* Hf4GeC2P [P-6m2, No. 187]: r2SCAN meta-GGA (remark: metallic, and in good metals electrons carry most of the heat) Wiedemann–Franz electronic thermal conductivity at room temperature 25 W/(m·K), Pugh's ductility index (B/G) 1.46, longitudinal elastic wave velocity (vl) 5.47 km s⁻¹, vt 3.27 km s⁻¹, Debye sound velocity vD 3.62 km s⁻¹, Debye temperature TD 433 K, minimum lattice thermal conductivity κ_min 1.1 W/(m·K)
* GaMg2 [P-62c, No. 190]: r2SCAN meta-GGA (remark: metallic, and in good metals electrons carry most of the heat) Wiedemann–Franz electronic thermal conductivity at room temperature 23 W/(m·K), Pugh's ductility index (B/G) 2.04, longitudinal elastic wave velocity (vl) 5.07 km s⁻¹, vt 2.76 km s⁻¹, Debye sound velocity vD 3.08 km s⁻¹, Debye temperature TD 340 K, minimum lattice thermal conductivity κ_min 0.81 W/(m·K)